Simulation summary

SnAs4Se7 (P-3m1) by r2SCAN+rVV10 → energy above the ground-state hull 66 meV/atom, cohesive energy (E_coh) 3.02 eV per atom, mass per unit volume 5.70 g/cm^3, DFT+SOC formation energy -0.137 eV per atom
GdRb3I6 (C2) by r2SCAN+rVV10 → energy above the ground-state hull 56 meV/atom, cohesive energy (E_coh) 3.19 eV per atom, mass per unit volume 3.80 g/cm^3, DFT+SOC formation energy -1.623 eV per atom
K2ScSbTe4 (P2/m) by r2SCAN+rVV10 → energy above the ground-state hull 1 meV/atom, cohesive energy (E_coh) 3.41 eV per atom, mass per unit volume 4.67 g/cm^3, DFT+SOC formation energy -1.039 eV per atom
PbH3SBr3 (Cm) by r2SCAN+rVV10 → energy above the ground-state hull 20 meV/atom, cohesive energy (E_coh) 2.74 eV per atom, mass per unit volume 4.37 g/cm^3, DFT+SOC formation energy -0.497 eV per atom
CaSe2 (C2/c) by r2SCAN+rVV10 → energy above the ground-state hull 97 meV/atom, cohesive energy (E_coh) 4.00 eV per atom, mass per unit volume 4.31 g/cm^3
bismuth vanadate (C2) by r2SCAN → energy above the ground-state hull 51 meV/atom, cohesive energy (E_coh) 5.12 eV per atom, mass per unit volume 5.80 g/cm^3, DFT+SOC formation energy -1.984 eV per atom; vs expt.: BiVO4 (pucherite, Pbcn): density = 6.57 g/cm³ (calculated from X-ray cell)
TaCrLaO6 (P-31c) by r2SCAN+U → energy above the ground-state hull 64 meV/atom, mass per unit volume 6.52 g/cm^3, DFT+SOC formation energy -3.040 eV per atom
TiCrYO5 (Pbam) by r2SCAN+U → energy above the ground-state hull 0.0 meV/atom, mass per unit volume 4.91 g/cm^3